{"compound": "triclinic MgV₂O₄", "space_group": "P1", "method": "r²SCAN+U", "E_f [eV/atom]": -2.66}